## Hf3O8Ti in No. 2
r2SCAN results
m_h* (Fröhlich model): 3.3 m_e
electron effective mass in the Fröhlich model: 10 m_e